Simulation summary

PET-OMAD-S (machine-learned potential) predicts that InAlB2N4 (Pm) has a lowest optical phonon at the zone centre (negative if imaginary) of 146.8 cm⁻¹, a mean linear thermal expansion coefficient at 300 K of 4.690 10⁻⁶/K, a mean Grüneisen parameter at 300 K of 1.224, a heat capacity at constant pressure at 300 K of 116.08 J/(mol K) and an entropy at 298.15 K of 85.12 J/(mol K). r2SCAN predicts that doubly substituted Au7In3 (Au → Cu at 13 of 42 Au sites, In → Zn at 4 of 18 In sites) (remark: it fails the test of stability) has a volume change on forming from the elements of -4.30 %, a heat of formation of -0.1495 eV/atom and an energy above competing phases of 0.0198 eV/atom. r²SCAN, harmonic gives Mg13O12(O2) (R-3) a ratio of the lowest phonon gap's upper edge to its lower (1 if there is no gap) by r2SCAN of 1.52, a zero-point energy by r2SCAN of 73.3 meV per atom, a vibrational entropy at 298 K by r2SCAN of 389 J/(mol K) and a harmonic heat capacity per volume at 298 K by r2SCAN of 3.25 MJ/(m³·K). r2SCAN predicts that ScB4 (P4/mbm) has an isochoric heat capacity (50 K) of 7.0 J/(mol K), an isochoric heat capacity (100 K) of 23.0 J/(mol K), an isochoric heat capacity (200 K) of 50.0 J/(mol K), an isochoric heat capacity (298 K) of 71.0 J/(mol K), an isochoric heat capacity (600 K) of 103.0 J/(mol K) and an isochoric heat capacity (1000 K) of 116.0 J/(mol K). r2SCAN predicts that La3LuBeS7 (P63) has a vibrational entropy (50 K) of 43 J/(mol K), a vibrational entropy (100 K) of 126 J/(mol K), a vibrational entropy (200 K) of 270 J/(mol K), a vibrational entropy (298 K) of 374 J/(mol K), a vibrational entropy (600 K) of 572 J/(mol K) and a vibrational entropy (1000 K) of 722 J/(mol K). r2SCAN predicts that SrPd9Ge3 (C2/m) has an energy above hull of 88 meV/atom, a cohesive energy of 4.33 eV/atom, a states at Fermi level of 0.45 per eV per atom, an unenhanced Sommerfeld coefficient of 13.9 mJ/(mol K²) and a density of 9.84 g/cm³. r²SCAN+rVV10 gives AuGaSe2 (Cc) a vibrational entropy (50 K) of 32.0 J/(mol K), a vibrational entropy (100 K) of 70.8 J/(mol K), a vibrational entropy (200 K) of 126.8 J/(mol K), a vibrational entropy (298 K) of 163.6 J/(mol K), a vibrational entropy (600 K) of 231.6 J/(mol K) and a vibrational entropy (1000 K) of 282.0 J/(mol K). PBEsol+DMFT predicts that TiRuCoP2 (I-4m2) (cell parameters taken from ScRuCoP2) has an electronic heat capacity coefficient γ of 8.835 mJ/(mol K²).